With r2SCAN+rVV10 shifted to the HSE06 gap, we obtain for NaTlHg2Cl8 [P-1] a refractive index extrapolated to infinite wavelength of 1.94, an electronic contribution to the dielectric constant of 3.77, a 589 nm refractive index of 2.02, a long-wavelength refractive-index anisotropy of 0.178, a Δn(589 nm) of 0.198 and an Abbe's number of 15. With r2SCAN+U+rVV10 shifted to the HSE06 gap, we obtain for Cl6 Cu1 Rb1 V1 [No. 5] a refractive index extrapolated to infinite wavelength of 1.78, an electronic contribution to the dielectric constant of 3.18, a 589 nm refractive index of 1.85, a long-wavelength refractive-index anisotropy of 0.144, a Δn(589 nm) of 0.192 and an absorption threshold for vertical transitions at α = 1 μm⁻¹ of 2.62 eV. Calculations on Bi2 O9 Pb1 Ta2 [No. 63] with r2SCAN shifted to the HSE06 gap yield a refractive index extrapolated to infinite wavelength of 2.32, an electronic contribution to the dielectric constant of 5.37, a 589 nm refractive index of 2.39, a long-wavelength refractive-index anisotropy of 0.068, a Δn(589 nm) of 0.076 and an Abbe's number of 24. Calculations on C21H16FN [P-1] with r2SCAN+rVV10 shifted to the HSE06 gap yield a refractive index extrapolated to infinite wavelength of 1.86, an electronic contribution to the dielectric constant of 3.45, a 589 nm refractive index of 1.94, a long-wavelength refractive-index anisotropy of 0.385, a Δn(589 nm) of 0.462 and an Abbe's number of 14. With r2SCAN+rVV10 shifted to the HSE06 gap, we obtain for Cl2 I2 Mg1 Rb2 [No. 139] a refractive index extrapolated to infinite wavelength of 1.79, an electronic contribution to the dielectric constant of 3.19, a 589 nm refractive index of 1.82, a long-wavelength refractive-index anisotropy of 0.041, a Δn(589 nm) of 0.049 and an Abbe's number of 32. Calculations on O8 Pb1 Ra1 S2 [No. 26] with r2SCAN shifted to the HSE06 gap+SOC yield a refractive index extrapolated to infinite wavelength of 1.79, an electronic contribution to the dielectric constant of 3.21, a 589 nm refractive index of 1.82, a long-wavelength refractive-index anisotropy of 0.011, a Δn(589 nm) of 0.011 and an Abbe's number of 46. With r2SCAN shifted to the HSE06 gap, we obtain for melilite-type Sr2MgGe2O7 a refractive index extrapolated to infinite wavelength of 1.69, an electronic contribution to the dielectric constant of 2.85, a 589 nm refractive index of 1.71, a long-wavelength refractive-index anisotropy of 0.042, a Δn(589 nm) of 0.044 and an Abbe's number of 50. With r2SCAN shifted to the HSE06 gap, we obtain for Cs2 O14 Pu3 Te2 [No. 2] a refractive index extrapolated to infinite wavelength of 1.91, an electronic contribution to the dielectric constant of 3.65, a 589 nm refractive index of 1.98, a long-wavelength refractive-index anisotropy of 0.121, a Δn(589 nm) of 0.151 and an Abbe's number of 13. With r2SCAN+rVV10 shifted to the HSE06 gap, we obtain for C17H15NO4 [No. 1] a refractive index extrapolated to infinite wavelength of 1.81, an electronic contribution to the dielectric constant of 3.29, a 589 nm refractive index of 1.88, a long-wavelength refractive-index anisotropy of 0.389, a Δn(589 nm) of 0.468 and an Abbe's number of 15. With r2SCAN shifted to the HSE06 gap, we obtain for Eu1 F5 Y1 [No. 15] a refractive index extrapolated to infinite wavelength of 1.58, an electronic contribution to the dielectric constant of 2.51, a 589 nm refractive index of 1.60, a long-wavelength refractive-index anisotropy of 0.014, a Δn(589 nm) of 0.015 and an Abbe's number of 39. With r2SCAN shifted to the HSE06 gap, we obtain for Cl1 Mo1 O4 Sm1 [No. 12] a refractive index extrapolated to infinite wavelength of 1.94, an electronic contribution to the dielectric constant of 3.75, a 589 nm refractive index of 1.98, a long-wavelength refractive-index anisotropy of 0.122, a Δn(589 nm) of 0.134 and an Abbe's number of 29. With r2SCAN shifted to the HSE06 gap, we obtain for Ca2NiCoN2 [Pmmm] a refractive index extrapolated to infinite wavelength of 4.71, an electronic contribution to the dielectric constant of 22.1, a 589 nm refractive index of 2.24, a long-wavelength refractive-index anisotropy of 2.816, a Δn(589 nm) of 2.916 and an absorption threshold for vertical transitions at α = 1 μm⁻¹ of 0.82 eV. Calculations on Ba1 Ce1 Ni1 S3 [No. 63] with r2SCAN shifted to the HSE06 gap yield a refractive index extrapolated to infinite wavelength of 3.20, an electronic contribution to the dielectric constant of 10.2, a 589 nm refractive index of 3.00, a long-wavelength refractive-index anisotropy of 0.870, a Δn(589 nm) of 0.368 and an absorption threshold for vertical transitions at α = 1 μm⁻¹ of 1.11 eV. Calculations on sodium oxide (Na2O) [No. 225] with r2SCAN shifted to the HSE06 gap yield a refractive index extrapolated to infinite wavelength of 1.63, an electronic contribution to the dielectric constant of 2.67, a 589 nm refractive index of 1.69, an Abbe's number of 15, an absorption threshold for vertical transitions at α = 1 μm⁻¹ of 3.50 eV and a computed onset energy in excess of the band gap E_g of 0.01 eV. Calculations on Rb3PrTb2S6 [C2/m] with r2SCAN+rVV10 shifted to the HSE06 gap yield a refractive index extrapolated to infinite wavelength of 2.16, an electronic contribution to the dielectric constant of 4.65, a 589 nm refractive index of 2.26, a long-wavelength refractive-index anisotropy of 0.098, a Δn(589 nm) of 0.124 and an Abbe's number of 15. Calculations on C16H20N2O6 [No. 2] with r2SCAN+rVV10 shifted to the HSE06 gap yield a refractive index extrapolated to infinite wavelength of 1.72, an electronic contribution to the dielectric constant of 2.97, a 589 nm refractive index of 1.77, a long-wavelength refractive-index anisotropy of 0.386, a Δn(589 nm) of 0.451 and an Abbe's number of 21. With r2SCAN shifted to the HSE06 gap, we obtain for Eu1 H2 O7 P2 [No. 15] a refractive index extrapolated to infinite wavelength of 1.55, an electronic contribution to the dielectric constant of 2.40, a 589 nm refractive index of 1.57, a long-wavelength refractive-index anisotropy of 0.057, a Δn(589 nm) of 0.058 and an Abbe's number of 48. Calculations on Be1 I4 Li2 [No. 121] with r2SCAN shifted to the HSE06 gap+SOC yield a refractive index extrapolated to infinite wavelength of 1.89, an electronic contribution to the dielectric constant of 3.56, a 589 nm refractive index of 1.93, a long-wavelength refractive-index anisotropy of 0.003, a Δn(589 nm) of 0.002 and an Abbe's number of 27. With r2SCAN+rVV10 shifted to the HSE06 gap, we obtain for Br8 Ca1 Pb3 [No. 166] a refractive index extrapolated to infinite wavelength of 2.09, an electronic contribution to the dielectric constant of 4.37, a 589 nm refractive index of 2.18, a long-wavelength refractive-index anisotropy of 0.084, a Δn(589 nm) of 0.095 and an Abbe's number of 17. With r2SCAN+U shifted to the HSE06 gap, we obtain for As1 Bi1 Mn1 O5 [No. 2] a refractive index extrapolated to infinite wavelength of 2.00, an electronic contribution to the dielectric constant of 4.00, a 589 nm refractive index of 2.05, a long-wavelength refractive-index anisotropy of 0.058, a Δn(589 nm) of 0.062 and an Abbe's number of 25. With r2SCAN shifted to the HSE06 gap, we obtain for Li1 O3 Pb1 Rb1 [No. 11] a refractive index extrapolated to infinite wavelength of 1.92, an electronic contribution to the dielectric constant of 3.68, a 589 nm refractive index of 2.00, a long-wavelength refractive-index anisotropy of 0.146, a Δn(589 nm) of 0.165 and an Abbe's number of 13. Calculations on C16H14CoN8 [No. 14] with r2SCAN+rVV10 shifted to the HSE06 gap yield a refractive index extrapolated to infinite wavelength of 1.68, an electronic contribution to the dielectric constant of 2.82, a 589 nm refractive index of 1.70, a long-wavelength refractive-index anisotropy of 0.086, a Δn(589 nm) of 0.092 and an Abbe's number of 40. Calculations on B1 Mg2 Nb1 O6 [No. 62] with r2SCAN shifted to the HSE06 gap yield a refractive index extrapolated to infinite wavelength of 1.90, an electronic contribution to the dielectric constant of 3.60, a 589 nm refractive index of 1.93, a long-wavelength refractive-index anisotropy of 0.080, a Δn(589 nm) of 0.088 and an Abbe's number of 40. With r2SCAN+rVV10 shifted to the HSE06 gap, we obtain for C8H19NO8 [No. 2] a refractive index extrapolated to infinite wavelength of 1.57, an electronic contribution to the dielectric constant of 2.46, a 589 nm refractive index of 1.58, a long-wavelength refractive-index anisotropy of 0.029, a Δn(589 nm) of 0.030 and an Abbe's number of 71.